Simulation summary

* La4NiIr2 (C2/m): DFT (r2SCAN) elastic constant (C11) 67.7 GPa, elastic constant (C12) 43.7 GPa, elastic constant (C13) 42.2 GPa, elastic constant (C22) 84.8 GPa, elastic constant (C23) 49.7 GPa, elastic constant (C33) 70.6 GPa